Formula	Space group	Case	Theory	Remark	Result	measured
MnH2Se2	C2/m	-	r²SCAN+rVV10	-	formation energy per atom -0.39 eV atom⁻¹	-
MgZnS2	Pmc21	magnesium-on-zinc antisite, defect formation energy minimized over growth conditions	r²SCAN with HSE06 band edges	-	formation energy with the Fermi level at midgap 0.01 eV	-
Sc12Cr5C15	P-62m	-	r2SCAN	-	resistivity × MFP, worst axis 83.5 ×10⁻¹⁶ Ω m²; degree of spin polarization of the current -4 %	-
Mg3Ir8B6	Fmmm	-	r2SCAN	-	L* value 74; colour parameter a* 3; b* 2; C*_ab 3	-
niobium monosulfide	P4/nmm	-	SevenNet-0 (machine-learned potential)	-	Hill shear modulus 29.48 GPa; Young's modulus (Voigt–Reuss–Hill average) 78.80 GPa; single-crystal elastic constant C11 137.6 GPa; single-crystal elastic constant C12 79.00 GPa; single-crystal elastic constant C13 63.41 GPa; single-crystal elastic constant C33 80.05 GPa	-
Rb2(NH3)2C2	C2/m	-	r2SCAN	-	formation energy per atom -0.19 eV atom⁻¹	-
PtTeSe/WTeS bilayer	-	-	r²SCAN+rVV10 with HSE06 band edges	-	electron barrier from WTeS into PtTeSe -0.150 eV	-
K3Ta2AsSe11	Cc	-	RPBE	it relaxed far from the starting structure	lattice parameter a 15.713 Å; b lattice parameter 14.144 Å; c 10.499 Å; angle between the a and c axes 97.94 deg	-
CuAgIn2S2Se2	P1	-	HSE06	-	calculated direct gap E_g,dir 1.060 eV	-
Ba2PtSn3	Fmmm	-	r2SCAN	-	real part of the dielectric function at 633 nm 2.1; imaginary relative permittivity (2nk) at 633 nm 11	-
AuCrF6	R-3	for T = 300 K	r²SCAN+U	-	50% thermal conductivity accumulation frequency 46 1/cm; 90% thermal conductivity accumulation frequency 89 1/cm	-
tetragonal Zr9S2(001) deposited on tetragonal Cu2HgSiTe4(001)	-	-	r²SCAN+rVV10 with HSE06 band edges	this method failed a lab check: a barrier's change between two metals on one substrate	n-SBH 0.45 eV; p-SBH 0.24 eV	-
rhodium metal	-	-	OFR2	-	single-crystal elastic constant C33 461 GPa; single-crystal elastic constant C44 202 GPa; single-crystal elastic constant C66 202 GPa	C44 = 184 GPa (single crystal)
low-temperature Mn4Al11	-	(010) slab, outermost layer Al, subsurface Al	r2SCAN	-	workfunction 4.37 eV	-
indium gallium zinc oxide	P21/m	(010) slab	r²SCAN+rVV10	-	E_vac − E_VBM (semilocal DFT) 5.79 eV; surface electron affinity at the semilocal level 4.21 eV	-
La2Bi2Ti3O12	Fmm2	-	GW (G0W0@r²SCAN)	-	calculated band gap E_g 3.98 eV	-
NbPdSi	P21/m	-	r2SCAN	-	Pd–Si nearest-neighbor distance 2.39 Å; Nb–Si nearest-neighbor distance 2.62 Å	-
CaMg3Hf4Co6	Pm	-	PBEsol	-	formation energy per atom 0.01 eV atom⁻¹	-
RhSbS3	Pnma	-	r2SCAN	-	E_hull 12 meV/atom; cohesive energy 3.85 eV atom⁻¹; calculated density 5.31 g/cm3; heat of formation with spin-orbit effects included -0.479 eV atom⁻¹	-
As2TeSe2	R-3m	hole carriers	HSE06+SOC	-	(PF/τ)_max (300 K) 18 ×10¹⁰ W/(m K² s); (PF/τ)_max (600 K) 51 ×10¹⁰ W/(m K² s); (PF/τ)_max (900 K) 90 ×10¹⁰ W/(m K² s)	-
ZrTeS	C2/m	-	r²SCAN+rVV10	-	ω_p 0.43 eV; rms electron group velocity at E_F 2.33 ×10⁵ m/s; ρλ 737 ×10⁻¹⁶ Ω m²; lowest plasma frequency ω_p 0.16 eV; maximum plasma energy ħω_p 0.55 eV; resistivity–mean free path product along the best axis 512 ×10⁻¹⁶ Ω m²	-
Li4InAsO6	C2	substitutional molybdenum impurity at the arsenic site, defect formation energy minimized over growth conditions	r²SCAN with HSE06 band edges	further charges may be stable	formation energy with the Fermi level at midgap -0.23 eV	-
Pm-3m HfRu(110) on Fm-3m PbSe(100)	-	-	r²SCAN+rVV10	-	closest atomic contact across the interface 2.51 Å	-
vanadium diselenide	R3m	-	r²SCAN+rVV10	-	single-crystal elastic constant C11 145 GPa; single-crystal elastic constant C12 46.9 GPa; single-crystal elastic constant C13 12.0 GPa; single-crystal elastic constant C33 41.6 GPa; single-crystal elastic constant C44 11.3 GPa; single-crystal elastic constant C14 2.8 GPa	-